Q: What does DFT-r2SCAN give for Ti3Ru4Al (space group I4/mmm)?
A: The energy of formation is -0.86 eV/atom.